Computed values

With DFT (r2SCAN), we obtain for a (012)-oriented surface of intermetallic NiIn5 (Pmma) (nonmagnetic calculation) a work function of 4.06 eV.

With SevenNet-l3i5 (machine-learned potential), we obtain for zirconium tungsten cobalt silicide (ZrWCoSi2) (I-4m2) a G_Hill of 26.69 GPa, an aggregate Young's modulus Y (VRH) of 76.34 GPa, a single-crystal elastic constant C11 of 194.1 GPa, a single-crystal elastic constant C12 of 192.0 GPa, a single-crystal elastic constant C13 of 147.8 GPa and a single-crystal elastic constant C33 of 277.1 GPa.

Calculations on scandium gallium telluride (Sc3GaTe2) (C2/m) with DFT (r2SCAN) yield a density of states at the Fermi level of 0.21 per eV per atom.

Calculations on intermetallic TaPd5 (Cmmm) (under biaxial strain of +2.4% in the (010) plane) with DFT (r2SCAN) (remark: without LO-TO splitting) yield a maximum zone-center phonon frequency (no LO-TO splitting) of 206 cm^-1.

With HSE06+SOC, we obtain for hole transport in alpha-calcium borohydride (Fddd) a thermopower at 600 K for a doping level of 1e+18 cm⁻³ of 722 uV/K, a thermopower at 600 K for a doping level of 1e+19 cm⁻³ of 524 uV/K, a thermopower at 600 K for a doping level of 1e+20 cm⁻³ of 329 uV/K and a thermopower at 600 K for a doping level of 1e+21 cm⁻³ of 154 uV/K.

Calculations on sodium calcium thulium fluoride (NaCaTmF6) (P3) with hybrid DFT (HSE06) (remark: 4f levels left out) yield a calculated direct band gap of 9.94 eV.

Calculations on Pb6CdSTe6 (R3m) (under biaxial strain of +1.5% in the (0001) plane) with hybrid DFT (HSE06) yield a lowest q = 0 optical phonon frequency ν_opt (minus sign if imaginary) of -30.46 cm^-1.

With r2SCAN+rVV10, we obtain for rubidium calcium neptunium sulfide (Rb3Ca2NpS6) (C2/m) a spin splitting between the valence band edges of 0.61 eV and an E_CBM(opposite spin) − E_CBM of 0.91 eV.